## half-Heusler TiCoSn
vdW-DF3-opt2 results
volume of the conventional unit cell: 205.7 Å³
number of atoms in the cell: 12
volume per atom: 17.14 Å³

## Mg5S3Se2 (space group R3m, rhombohedral)
DFT (PBEsol) results
volume of the conventional unit cell (hexagonal axes): 717.7 Å³
number of atoms in the cell: 30